Calculated properties

- K$_2$HfH$_6$ in #189, missing potassium atom, in equilibrium with the phases into which the crystal would decompose: r2SCAN with HSE06 band edges (remark: further charges may be stable) formation energy with Fermi level in mid gap 1.96 eV
- K$_2$Pb$_2$Te$_2$Se in #12: r2SCAN shifted to the HSE06 gap + SOC theoretical onset above band gap 0.21 eV, direct absorption at 589 nm 15 per μm, efficiency of an ideal solar cell 0.5 μm thick by direct absorption 20.3 %
- Y$_2$MoSiO$_8$ in #82: r²SCAN (remark: signs depend on the cell's orientation) electrons' part of the Pockels coefficient (r41) -0.83 pm/V, electrons' part of the Pockels coefficient (r63) -0.76 pm/V, electrons' part of the Pockels coefficient (r51) 0.68 pm/V, electrons' part of the Pockels coefficient (r13) 0.63 pm/V
- ScZr$_3$Zn$_8$ in #156, zirconium-site hafnium (next to 12 Zn and 4 Zr), 1 in 9: LDA density of states within about 0.4 eV of the Fermi level 0.940 states/eV per atom
- Sn5Se4 in P21/c: r2SCAN+rVV10 electron density of states mass 0.62 m_e, effective density of conduction states at 300 K 1.2e+19 per cm³, distance to the next conduction band 0.38 eV, hole mass 0.33 m_e, hole density of states mass 0.89 m_e, effective density of valence states at 300 K 2.1e+19 per cm³
- RbAg$_2$PSe$_4$ in #121: r2SCAN+rVV10 shifted to the HSE06 gap refractive index at 589 nm (across c) 2.86, refractive index at 589 nm (along c) 2.62
- Sr$_6$CaHf(BO$_3$)$_6$ in #148, at 300 K: r²SCAN lattice thermal conductivity 1.4 W/(m K), isotopically pure lattice thermal conductivity 1.4 W/(m K), lattice thermal conductivity in 100 nm grains 1.2 W/(m K), lattice thermal diffusivity 0.62 mm²/s, isochoric heat capacity 2.23 MJ/(m³ K), heat capacity weighted anharmonic linewidth percent of frequency 3.8
- Ge$_3$Te$_2$Se in #156: r2SCAN+rVV10 and r2SCAN strongest infrared line 95 cm-1, strongest infrared line's intensity 3898 km/mol, total infrared intensity 4668 km/mol, highest polar longitudinal frequency 193 cm-1